Computed values

* monoclinic Ag4AuSn in C2, No. 5: MS-B86bl unit cell volume 215.7 Å³, number of atoms in the cell 12
* monoclinic SSeSn4Te2 in P2/m, No. 10: r2SCAN conventional cell volume (8 atoms) 229.8 Å³, volume per atom 28.73 Å³
* TaSn3S5TeSe2 in Pm: rVV10 unit cell volume (12 atoms) 309.0 Å³
* tetragonal HfPdSc2 in P4/mmm, No. 123: PET-OMat-S (machine-learned potential) volume of the unit cell 82.27 Å³, number of atoms in the cell 4
* NaSrHfBiO6 in F-43m: PBEsol volume of the unit cell 554.3 Å³, number of formula units Z 4
* cubic CaNSr in F-43m, No. 216: vdW-DF-cx cell volume V 1211 Å³, number of formula units Z 16
* triclinic CuHgLi3S8SiSnZn in P1, No. 1: r2SCAN volume of the unit cell (16 atoms) 329.0 Å³
* orthorhombic As3Cu4La2P in Amm2, No. 38: PBEsol unit cell volume 354.4 Å³, number of formula units Z 2
* tetragonal AlGe3KO8 in P4_2/m, No. 84: r²SCAN+rVV10 unit cell volume 536.6 Å³, number of atoms in the cell 52
* cubic AlCMn3 in Pm-3m, No. 221: r2SCAN unit cell volume (5 atoms) 62.00 Å³
* Zr2CoGe in Pmc21: PET-OMat-S (machine-learned potential) cell volume V 142.7 Å³, number of formula units Z 2, volume per atom 17.84 Å³
* BaSrPBr in R3m: PET-OMAD-S (machine-learned potential) cell volume V (hexagonal axes) 401.1 Å³, number of formula units Z 3
* Hf2CN in R-3m: PET-OMat-S (machine-learned potential) volume of the unit cell (hexagonal axes, Z = 3) 145.4 Å³, volume per atom 12.12 Å³
* tetragonal Hf4N4Sc in I4/m, No. 87: r2SCAN unit-cell volume (Z = 2) 231.7 Å³
* trigonal AsCTaTi in P-3m1, No. 164: r2SCAN unit cell volume 109.8 Å³, number of formula units Z 2
* CsSO3Cl in P21/c: r2SCAN conventional cell volume (24 atoms) 506.6 Å³, volume per atom 21.11 Å³